Calculated properties

| formula | symmetry | theory | result |
|---|---|---|---|
| Pa6NCl15 | Im-3m | r2SCAN+rVV10 | valence band effective density of states Nv at 300 K 1.5e+20 cm⁻³; ΔE to next VB (same spin) 0.00 eV; depth of the opposite-spin valence-band top below the VBM 0.08 eV |
| Pb2EuI6 | R-3m | r2SCAN+rVV10 | valence band effective density of states Nv at 300 K 5.5e+20 cm⁻³; ΔE to next VB (same spin) 0.00 eV; depth of the opposite-spin valence-band top below the VBM 2.27 eV |
| V2Se3 | P1, No. 1 | DFT-r2SCAN | valence band effective density of states Nv at 300 K 2.2e+20 cm⁻³; ΔE to next VB (same spin) 0.06 eV; depth of the opposite-spin valence-band top below the VBM 0.35 eV |
| K2TaCl6 | Fm-3m | r2SCAN+rVV10 | valence band effective density of states Nv at 300 K 4.1e+20 cm⁻³ |
| CsBiFeCl6 | C2, No. 5 | r2SCAN+U+rVV10 | valence band effective density of states Nv at 300 K 1.9e+20 cm⁻³; ΔE to next VB (same spin) 0.86 eV; depth of the opposite-spin valence-band top below the VBM 0.85 eV |
| Rb2MnPdBr6 | Fm-3m, No. 225 | r2SCAN+U+rVV10 | valence band effective density of states Nv at 300 K 2.9e+20 cm⁻³; ΔE to next VB (same spin) 0.00 eV; depth of the opposite-spin valence-band top below the VBM 0.35 eV |
| CsPbMnCl6 | P1, No. 1 | r2SCAN+U+rVV10 | valence band effective density of states Nv at 300 K 2.5e+20 cm⁻³; ΔE to next VB (same spin) 0.39 eV; depth of the opposite-spin valence-band top below the VBM 0.50 eV |
| Mn2Fe3Sb(PO4)6 | R3 | r2SCAN+U | valence band effective density of states Nv at 300 K 3.2e+20 cm⁻³; ΔE to next VB (same spin) 0.00 eV; depth of the opposite-spin valence-band top below the VBM 0.39 eV |
| LiCdWF8 | I-4, No. 82 | r2SCAN+U | valence band effective density of states Nv at 300 K 5.9e+20 cm⁻³; ΔE to next VB (same spin) 2.28 eV; depth of the opposite-spin valence-band top below the VBM 2.36 eV |
| Ca2AgRuO6 | R3, No. 146 | DFT-r2SCAN | valence band effective density of states Nv at 300 K 4.5e+20 cm⁻³; ΔE to next VB (same spin) 0.15 eV; depth of the opposite-spin valence-band top below the VBM 0.25 eV |
| Ag3CrF6 | R-3c, No. 167 | r2SCAN+U | valence band effective density of states Nv at 300 K 6.4e+20 cm⁻³; ΔE to next VB (same spin) 0.00 eV; depth of the opposite-spin valence-band top below the VBM 0.23 eV |
| Y2VO5 | C2/c | r2SCAN+U | valence band effective density of states Nv at 300 K 3.8e+20 cm⁻³; ΔE to next VB (same spin) 0.00 eV; depth of the opposite-spin valence-band top below the VBM 2.53 eV |